Simulation summary

Crystal & Symmetry & System & Theory & Remark & Result \\
\hline
Mg2 N3 Pu1 & Pnma & - & r²SCAN & - & electron effective mass 7.90 m0 \\
SbOF3 & P21/c & - & r2SCAN+rVV10 & - & in-plane m_e* 0.59 m0; DOS effective mass m_d* of the conduction band 0.63 m0; effective density of states for electrons at room temperature 1.3e+19 cm^-3; energy distance from the lowest conduction band to the next 1.58 eV; hole mass 25 m0; hole eff. mass (in-plane) 21 m0 \\
Y3Pt8Cu & R3m & - & r²SCAN & - & Y-4d N(E_F) per eV per Y atom 0.42; Pt-5d N(E_F) per eV per Pt atom 0.43; Cu-3d N(E_F) per eV per Cu atom 0.081 \\
Cd2 Hg2 Mg1 Te5 & I-4m2 & Li_i defect & the study of a defect (r2SCAN+rVV10, against HSE06's band edges) & - & mid-gap defect formation energy in the most favourable chemical-potential limit 0.23 eV; energy to form the interstitial from its elemental reservoir at a mid-gap Fermi level -1.38 eV \\
Mo2 Se8 Ta1 W1 & Imm2 & Sc_Mo defect, 1 of 4 replaced & r2SCAN+D3(BJ) & - & lattice constant a 3.391 Å; b-axis length 25.70 Å; unit-cell edge length c 5.880 Å; average of the 6 shortest interatomic distances from the doping site 2.621 Å; relative change in volume per atom 2.507 % \\
cinnabar (mercury sulfide) & P3221 & - & r2SCAN+rVV10 & - & S11 + S12 at 0 K 25.0 1/TPa; elastic compliance constant s13 at T = 0 K -8.49 1/TPa; elastic compliance constant s33 at T = 0 K 25.1 1/TPa \\
amorphous Hf90Nb10 oxide & - & - & r2SCAN+rVV10 & a learned potential made the glass; this method failed its lab check; its conductivities tend to be low & thermal conductivity (Allen-Feldman, 300 K) 0.879 W m⁻¹ K⁻¹; thermal diffusivity D at room temperature 0.339 mm²/s \\
CsHg2Tl9 & I41/amd & - & r²SCAN & - & net spin moment 0.00 μB/atom \\
V3Ru & Immm & - & r²SCAN & - & Re ε_r at 633 nm wavelength 1.7; imaginary permittivity ε″ at 633 nm 35 \\
film of GaS(0001) on rhombohedral MoS2(0001) & - & - & r2SCAN+rVV10 & - & work of separation 0.25 J/m2; shortest distance across the interface 3.47 Å; interface dipole barrier -0.07 eV \\
Au3 Bi2 Fr1 K2 & R-3m & - & r2SCAN+rVV10 & - & vibrational contribution to the free energy at 50 K 10 meV per atom; vibrational contribution to the free energy at 100 K -2 meV per atom; vibrational contribution to the free energy at 200 K -43 meV per atom; vibrational contribution to the free energy at 298 K -96 meV per atom; vibrational contribution to the free energy at 600 K -302 meV per atom; vibrational contribution to the free energy at 1000 K -635 meV per atom \\
monoclinic lanthanum cobalt manganite & - & evaluated at temperature T = 300 K & r2SCAN+U & - & phonon frequency at 50% of cumulative κ_lat (grain size 100 nm) 68 cm^-1; phonon frequency at 90% of cumulative κ_lat (grain size 100 nm) 268 cm^-1 \\